{"formula": "Mn₃ReGa₄Si₄", "sg": "#107", "xc": "r2SCAN", "volume of the conventional unit cell (24 atoms) [Å³]": 300.9}
{"formula": "nickel", "sg": "#225", "xc": "LDA", "volume of the unit cell (4 atoms) [Å³]": 40.08, "volume per atom [Å³]": 10.02}
{"formula": "Ag₂ZnSnO₄", "sg": "#12", "xc": "MACE-MPA-0 (machine-learned potential)", "volume of the unit cell (Z = 2) [Å³]": 227.3}
{"formula": "Eu₄Bi₂O", "sg": "#139", "xc": "r2SCAN", "cell volume V (Z = 2) [Å³]": 414.1}
{"formula": "ZrCu₂P₂", "sg": "#139", "xc": "r2SCAN", "conventional cell volume [Å³]": 144.4, "number of atoms in the cell": 10, "volume per atom [Å³]": 14.44}
{"formula": "WAs", "sg": "Cmcm", "xc": "PBEsol", "cell volume (Z = 12) [Å³]": 374.3}
{"formula": "GaSeF", "sg": "#186", "xc": "r2SCAN", "volume of the unit cell [Å³]": 95.48, "number of atoms in the cell": 6}
{"formula": "BaPbCr2O8", "sg": "C2/m", "xc": "r2SCAN", "cell volume (24 atoms) [Å³]": 412.6}
{"formula": "CsSnBr2Cl", "sg": "P21/c", "xc": "r²SCAN+rVV10", "unit cell volume [Å³]": 726.4, "number of atoms in the cell": 20, "volume per atom [Å³]": 36.32}
{"formula": "C38-type manganese aluminum germanide", "xc": "PET-OMat-S (machine-learned potential)", "unit cell volume [Å³]": 89.16, "number of formula units Z": 2}
{"formula": "Li2Cr2TeO6", "sg": "C2/m", "xc": "PBE+U", "unit cell volume [Å³]": 256.3, "number of atoms in the cell": 22, "volume per atom [Å³]": 11.65}
{"formula": "Tl₄Zr₃O₁₂", "sg": "#2", "xc": "r2SCAN", "volume of the conventional unit cell (Z = 1) [Å³]": 253.8}
{"formula": "zinc-blende aluminum monophosphide", "xc": "LAK", "conventional cell volume [Å³]": 166.1, "number of atoms in the cell": 8, "volume per atom [Å³]": 20.76}
{"formula": "NiPt₂", "sg": "#225", "xc": "PET-OMat-S (machine-learned potential)", "unit cell volume (12 atoms) [Å³]": 190.2}
{"formula": "TaNb₅N₆", "sg": "#174", "xc": "LDA", "volume of the conventional unit cell [Å³]": 135.2, "number of atoms in the cell": 12, "volume per atom [Å³]": 11.26}
{"formula": "antimony(III) oxide fluoride", "sg": "#33", "xc": "PET-OMat-S+D3(BJ) (machine-learned potential)", "volume of the unit cell (Z = 4) [Å³]": 201.4, "volume per atom [Å³]": 16.78}
{"formula": "MgHf₂O₅", "sg": "#63", "xc": "r2SCAN", "unit cell volume [Å³]": 423.7, "number of atoms in the cell": 32}
{"formula": "HfTaNbN3", "sg": "P3m1", "xc": "PET-OMAD-S (machine-learned potential)", "conventional cell volume [Å³]": 64.44, "number of formula units Z": 1}
{"formula": "TiSSe", "sg": "#164", "xc": "GFN1-xTB (tight binding)", "remark": "doubtful: it relaxed to a cell whose proportions differ from the given one's by over 8%", "unit cell volume (6 atoms) [Å³]": 109.3, "volume per atom [Å³]": 18.22}
{"formula": "InGa₃Te₄", "sg": "#156", "xc": "r²SCAN+rVV10", "conventional cell volume [Å³]": 255.0, "number of atoms in the cell": 8}
{"formula": "ScZr₂TlB₅", "sg": "#164", "xc": "r2SCAN", "unit cell volume (18 atoms) [Å³]": 224.3}
{"formula": "YRu₂Al₁₀", "sg": "#63", "xc": "r2SCAN", "unit-cell volume (Z = 4) [Å³]": 836.2}
{"formula": "lanthanum hexaboride", "sg": "#221", "xc": "LDA", "cell volume V [Å³]": 69.02, "number of atoms in the cell": 7, "volume per atom [Å³]": 9.860}
{"formula": "SrFe₂O₆", "sg": "#162", "xc": "OFR2", "remark": "not the ground state", "volume of the conventional unit cell (9 atoms) [Å³]": 110.5}